Calculated properties

[r²SCAN] Hf2ON2 (P1, #1): mean atoms-in-molecules (AIM) charge on Hf = 2.49 e, mean atoms-in-molecules (AIM) charge on O = -1.40 e, mean atoms-in-molecules (AIM) charge on N = -1.79 e
[r²SCAN] Sr2Cu2MgZrSe6 (P21/c, #14): net spin moment = 0.00 μB/atom
[HSE] KLiSO4 (Pna21): calculated direct band gap = 7.35 eV, calculated energy gap including spin-orbit interaction = 7.35 eV
[r2SCAN+rVV10] NaYZnSe3 (P21/m, #11): energy above the ground-state hull = 89 meV atom⁻¹, E_coh = 4.06 eV atom⁻¹, D_calc = 4.47 g/cm^3
[GGA-PBEsol] Pr2Ti2O5S2 (I4/mmm, #139): calculated Eg = 0.00 eV
[r²SCAN] Ag4Au4Sb (I4/mmm, #139) (remark: metallic, and in good metals electrons carry most of the heat): bulk-to-shear modulus ratio = 5.67, longitudinal elastic wave velocity (vl) = 3.21 km/s, speed of sound (transverse waves) = 1.21 km/s, vm = 1.38 km/s, θD = 156 K, theoretical minimum κL = 0.45 W/m·K
[r²SCAN] OsO2 (P42/mnm, #136): elongation of the Wulff shape = 1, Wulff shape flatness = 1.05, dominant facet family's share of the equilibrium crystal shape (ECS) area = 33 %, Wulff-shape surface energy Σγ_hkl A_hkl/ΣA_hkl = 1.70 J m⁻², ΔEf (5 nm particle) = -0.906 eV atom⁻¹, equilibrium morphology sphericity = 0.95
[PBEsol+DMFT] TaMo2S5Se (P3m1, #156): largest local d moment surviving at long times in the paramagnet = 0.000 μ_B, maximum equal-time d-shell moment = 1.756 μ_B, mass enhancement m*/m = 1.010
[r²SCAN] Sc4Hf2Tc3Al3 (P-3m1, #164): net spin moment = 0.00 μB/atom
[r²SCAN] Na2CdSnS4 (I-4, #82): enthalpy of formation = -0.97 eV atom⁻¹
[r²SCAN] CaAg3Ga2 (P6/mmm): single-crystal elastic constant C11 = 111 GPa, single-crystal elastic constant C12 = 51.9 GPa, single-crystal elastic constant C13 = 51.9 GPa, single-crystal elastic constant C33 = 133 GPa, single-crystal elastic constant C44 = 33.0 GPa
[r²SCAN] monoclinic ZrO2 (P21/c, #14), nearest-neighbor C_O–F_O pair: metastable (+6/+5) thermodynamic transition level above the valence band edge = 0.69 eV, metastable (+5/+4) thermodynamic transition level above the valence band edge = 2.01 eV, metastable (+4/+3) thermodynamic transition level above the valence band edge = 2.06 eV, metastable (+3/+2) thermodynamic transition level above the valence band edge = 1.84 eV, metastable (+2/+1) thermodynamic transition level above the valence band edge = 2.24 eV, metastable (+1/0) thermodynamic transition level above the valence band edge = 2.07 eV
[r2SCAN+rVV10] MgGaAlTe4 (I-4, #82): hole eff. mass (ab plane) = 0.86 m_e, mh* (∥ c) = 0.83 m_e
[r2SCAN+rVV10] Na3Sr3GaP4 (P63mc, #186): maximum phonon frequency = 329 cm-1, maximum longitudinal phonon frequency at the Gamma point = 329 cm-1, first moment of the normalized phonon density of states = 165 cm-1, Debye temperature θD from the average phonon frequency = 317 K, largest phonon band gap = 0 cm-1, E_ZPE = 30.8 meV atom⁻¹
[r²SCAN] Pd14Te (P-1, #2): DOS at EF with SOC = 1.18 per eV per atom
[r²SCAN] Ca3Ni8Zn (R3m, #160): plasma frequency = 2.48 eV, root mean square (RMS) electron velocity on the Fermi surface = 2.23 ×10⁵ m/s, ρλ = 20.2 ×10⁻¹⁶ Ω m², lowest plasma frequency ωp = 2.01 eV, Drude plasma energy (maximum over directions) = 2.69 eV, resistivity scaling figure of merit ρλ for the best axis = 17.8 ×10⁻¹⁶ Ω m²
[r²SCAN] CaNi6As4 (P-6m2, #187): occupation n_3d per Ni atom = 8.9, normalized first moment of the occupied Ni 3d projected density of states about EF = -2.19 eV, occupation n_4s per As atom = 1.7, normalized first moment of the occupied As 4s projected density of states about EF = -12.33 eV, occupation n_4p per As atom = 3.9, normalized first moment of the occupied As 4p projected density of states about EF = -4.76 eV
[DD-RSH-CAM with spin-orbit coupling] KGaTe2 (I4/mcm, #140): calculated excess of the smallest direct bandgap over the fundamental bandgap at the DD-RSH-CAM level = 0.41 eV
[BEEF-vdW] Ni3GeS2Se2 (C2, #5), Cu_Ni defect (site 2 of 2), 1 in 12: electronic density of states near the Fermi level (within about 0.4 eV) = 0.778 states/eV per atom
[r2SCAN+rVV10 with HSE06 band edges] bilayer with GaS on top of MoxW1−xSe2 (x = 0.75) (remark: this method failed a lab check: barrier for holes): hole barrier from Mo0.75W0.25Se2 into GaS = 1.285 eV
[HSE] η-carbide-type Ti4Cu2O: electronic density of states near the Fermi level (within about 0.4 eV) = 0.336 states/eV per atom, electron spin polarization in an energy window around EF = -11.07 %, maximum spin magnetic moment on a single atom = 0.489 μ_B
[r²SCAN] La4PdSn8 (Pmm2, #25): elastic shear modulus = 32.6 GPa, Young's modulus = 82.3 GPa, Poisson's ratio σ = 0.26, D_calc = 7.17 g/cm^3, bulk modulus = 56.0 GPa, universal anisotropic index = 0.79
[r²SCAN] LiAuP2 (Cc, #9), Zn_Au defect, 1 in 10: calculated largest energy gap near the Fermi level = 0.358 eV, calculated HOMO-LUMO gap = 0.000 eV
[HSE] Cd2HgIn3Sb3S3 (Cm): calculated Eg = 0.25 eV